SrNiSi3 [Fmm2]
functional: DFT (LDA)
density of states within about 0.4 eV of the Fermi level: 0.313 states/eV per atom

La2PtAs2 [P6_3/mmc], substitutional Bi impurity at the As site (6-fold site), 1 in 12
functional: r2SCAN+D3(BJ)
density of states within about 0.4 eV of the Fermi level: 0.184 states/eV per atom

HfAuMn [I4mm]
functional: DFT-PBEsol
remark: not the ground state
density of states within about 0.4 eV of the Fermi level: 0.785 states/eV per atom
shear modulus (Hill average): 56.93 GPa
Young's modulus (Hill average): 151.3 GPa
highest zone-centre vibration of the computed cell: 206.9 cm⁻¹
largest spin moment on one atom: 3.194 μB
Poisson's ratio (Hill average): 0.329

CoPtPd6Si8 [Pm]
functional: DFT-PBEsol
density of states within about 0.4 eV of the Fermi level: 0.267 states/eV per atom

In2B4PSb5 [P3m1]
functional: rev-vdW-DF2
density of states within about 0.4 eV of the Fermi level: 0.345 states/eV per atom

Zr2NbReS8 [Imm2]
functional: BEEF-vdW
density of states within about 0.4 eV of the Fermi level: 0.324 states/eV per atom

SnPt3Se8 [P-3m1]
functional: r2SCAN+D3(BJ)
density of states within about 0.4 eV of the Fermi level: 0.143 states/eV per atom

HfGe [Fm-3m]
functional: DFT-HSE06
density of states within about 0.4 eV of the Fermi level: 0.193 states/eV per atom

VW4Si10 [Fmmm], neutral vacancy on the Si sublattice (next to 5 Si, 1 V and 4 W), 45-atom cell
functional: DFT-r2SCAN
density of states within about 0.4 eV of the Fermi level: 0.319 states/eV per atom

SnSi15 [P3m1], neutral Si interstitial, 64-atom cell
functional: r2SCAN+SOC
remark: doubtful: a label or description may not fit the structure that was computed
density of states within about 0.4 eV of the Fermi level: 0.084 states/eV per atom

famatinite-type Cu3AsSe4, substitutional Li impurity at the Cu site (site 2 of 2), 1 in 12
functional: DFT-r2SCAN
density of states within about 0.4 eV of the Fermi level: 0.321 states/eV per atom

Ti2Pt2S3Se5 [Pm], +1.5% uniaxial strain along [001]
functional: optB86b-vdW
density of states within about 0.4 eV of the Fermi level: 0.304 states/eV per atom